compound	space group	system	method	remark	result
ZnPtSr	P6₃/mmc	-	HSE12	-	lowest optical phonon frequency at Γ (imaginary shown as negative) 53.89 cm-1
HfNbRuZn	I4/mmm	-	MACE-MPA-0 (machine-learned potential)	doubtful: it relaxed to a cell whose proportions differ from the given one's by over 8%	lowest optical phonon frequency at Γ (imaginary shown as negative) 69.20 cm-1
In₃Cu₂Ti₃	P-62m	-	SevenNet-l3i5 (machine-learned potential)	-	lowest optical phonon frequency at Γ (imaginary shown as negative) 72.31 cm-1
PdNa₂F₃Br	Amm2	-	GGA-PBEsol	-	lowest optical phonon frequency at Γ (imaginary shown as negative) -46.74 cm-1
TlZnSr₄	P4/mmm	-	HSE12s	-	lowest optical phonon frequency at Γ (imaginary shown as negative) 32.34 cm-1
ordered In₀.₅Ga₀.₅As₀.₇₅Sb₀.₂₅	P3m1	uniaxial [1-100] strain of +1.6%	r²SCAN	-	lowest optical phonon frequency at Γ (imaginary shown as negative) 30.83 cm-1
W₄Ti	R-3m	-	r²SCAN	-	lowest optical phonon frequency at Γ (imaginary shown as negative) 159.6 cm-1
ordered Ag₂Si₀.₅Ge₀.₅S₃	Cm	-	r²SCAN	-	lowest optical phonon frequency at Γ (imaginary shown as negative) 13.37 cm-1
CdLi₄N₂	R-3m	-	GGA-PBEsol	-	lowest optical phonon frequency at Γ (imaginary shown as negative) 154.3 cm-1; mean electronic dielectric constant ε∞ 6.847; mean κ_lat (T = 300 K) 5.843 W m⁻¹ K⁻¹; phonon thermal conductivity perpendicular to the c-axis at 300 K 4.728 W m⁻¹ K⁻¹; c-axis component of the lattice thermal conductivity tensor at 300 K 8.073 W m⁻¹ K⁻¹; lattice thermal conductivity (κxx + κyy + κzz)/3 at 300 K with one isotope per element 5.979 W m⁻¹ K⁻¹
InCu₄Lu	F-43m	biaxial ε∥ = +1.2%, (001) plane	GGA-PBEsol	-	lowest optical phonon frequency at Γ (imaginary shown as negative) 107.3 cm-1
BaBi	P-6m2	-	GGA-PBEsol	-	lowest optical phonon frequency at Γ (imaginary shown as negative) 55.93 cm-1
ordered In₀.₅Ga₀.₅S	R3m	uniaxial [0001] strain of +0.5%	PET-OMat-S+D3(BJ) (machine-learned potential)	-	lowest optical phonon frequency at Γ (imaginary shown as negative) 22.30 cm-1
NbBTe	R-3m	-	HSE06+D3(BJ)	-	lowest optical phonon frequency at Γ (imaginary shown as negative) 89.36 cm-1
Mg₂SrBa₂Sb₄	C2/m	lattice fixed to that of Ba₂SrMg₂As₄	r²SCAN	-	lowest optical phonon frequency at Γ (imaginary shown as negative) 74.33 cm-1
ordered In₀.₂₅Al₀.₇₅P₀.₅Sb₀.₅	Cm	applied [010]–[001] shear of +2.25%	SevenNet-0 (machine-learned potential)	-	lowest optical phonon frequency at Γ (imaginary shown as negative) 50.82 cm-1
NiBaPF	P4/nmm	biaxial ε∥ = +1.6%, (001) plane	GGA-PBEsol	-	lowest optical phonon frequency at Γ (imaginary shown as negative) -57.85 cm-1
LiScNiPb	F-43m	-	r²SCAN	-	lowest optical phonon frequency at Γ (imaginary shown as negative) 147.8 cm-1; birefringence Δn (ne − no) 0.000
Sr4CdS5	I4/mmm	-	GGA-PBEsol	-	lowest optical phonon frequency at Γ (imaginary shown as negative) -79.54 cm-1; mean electronic dielectric constant ε∞ 5.771; static refractive index n(0) averaged over directions 2.402
Bi₂Mg₄O	I4/mmm	-	r²SCAN	-	lowest optical phonon frequency at Γ (imaginary shown as negative) 65.55 cm-1
ordered LaW₂Si₀.₅Ge₁.₅C	I4mm	uniaxial [110] strain of +1.6%	GGA-PBEsol	-	lowest optical phonon frequency at Γ (imaginary shown as negative) 74.58 cm-1
InGaNBi	P3m1	-	HSE	-	lowest optical phonon frequency at Γ (imaginary shown as negative) 31.36 cm-1
NaGe2H3O5	P1	-	HSE	-	lowest optical phonon frequency at Γ (imaginary shown as negative) 41.38 cm-1
Ga₂Cu₂O₅	R3m	-	SevenNet-l3i5 (machine-learned potential)	-	lowest optical phonon frequency at Γ (imaginary shown as negative) 35.34 cm-1
CaSc2O4	Fd-3m	-	GGA-PBEsol	-	lowest optical phonon frequency at Γ (imaginary shown as negative) 152.4 cm-1; mean electronic dielectric constant ε∞ 4.114; mean κ_lat (T = 300 K) 12.96 W m⁻¹ K⁻¹; lattice thermal conductivity (κxx + κyy + κzz)/3 at 300 K with one isotope per element 13.01 W m⁻¹ K⁻¹; static refractive index n(0) averaged over directions 2.028; birefringence Δn (ne − no) 0.000
Ru3Zn	P-6m2	-	r²SCAN	-	lowest optical phonon frequency at Γ (imaginary shown as negative) 97.41 cm-1
hcp Ni	P63/mmc	-3% biaxial strain in the (10-10) plane, other dimensions held	GGA-PBEsol	-	lowest optical phonon frequency at Γ (imaginary shown as negative) 158.7 cm-1
ordered Ba₀.₅Sr₀.₅	Cmmm	-	SG4	-	lowest optical phonon frequency at Γ (imaginary shown as negative) 29.72 cm-1
ZrSr₆O₈	Fm-3m	-	r²SCAN	-	lowest optical phonon frequency at Γ (imaginary shown as negative) 70.00 cm-1; mean electronic dielectric constant ε∞ 3.387; static refractive index n(0) averaged over directions 1.841; birefringence Δn (ne − no) 0.000
BiSF	P3m1	-	SevenNet-l3i5+D3(BJ) (machine-learned potential)	-	lowest optical phonon frequency at Γ (imaginary shown as negative) 116.0 cm-1
AlMnTe	F-43m	lattice fixed to that of MnRhTe	r²SCAN	-	lowest optical phonon frequency at Γ (imaginary shown as negative) 88.52 cm-1
Ga3AlB3N7	R3m	-	GGA-PBEsol	-	lowest optical phonon frequency at Γ (imaginary shown as negative) 81.83 cm-1
zinc blende mercury selenide	F-43m	+2% biaxial strain in (110), no Poisson relaxation	PET-OMat-S (machine-learned potential)	-	lowest optical phonon frequency at Γ (imaginary shown as negative) 99.33 cm-1